| Compound | Space group | Method | E_f [eV/atom] |
|---|---|---|---|
| LaPd4B | P6/mmm | r²SCAN | -0.7 |
| MnPd | Pm-3m, no. 221 | revPBE+D3 | -0.3 |
| Sr6Sb3O2 | I4/mmm, no. 139 | MACE-MPA-0 (machine-learned potential) | -1.7 |
| Ca4Cu4Sb3As | I4mm, no. 107 | LDA | -0.7 |
| CeYO2Se | Cm, no. 8 | r²SCAN | -3.4 |
| Rb2NaUCl6 | P2_1/c, no. 14 | r2SCAN+U | -2.2 |
| Ta5MoCo4 | P4/mmm, no. 123 | MACE-MPA-0 (machine-learned potential) | -0.1 |
| InSb2S4Cl | C2/m, no. 12 | r2SCAN+rVV10 | -0.6 |
| Y4Pd2In5 | P2/m | r²SCAN | -0.7 |
| SnPb5C4Ge2 | P1, no. 1 | BEEF-vdW | 1.0 |
| ZrTiSbAs | P-3m1, no. 164 | r²SCAN | -1.0 |
| Dy2S3 | Pnma, no. 62 | r²SCAN | -2.4 |
| Cl3F | Cmc2_1, no. 36 | r2SCAN+rVV10 | -0.3 |
| Fe3Pt6Cu | P2_1/m, no. 11 | r²SCAN | -0.3 |
| Ta4Co2C | Fd-3m, no. 227 | r²SCAN | -0.4 |
| Sr2MnTaO6 | P2_1/c, no. 14 | r2SCAN+U | -3.1 |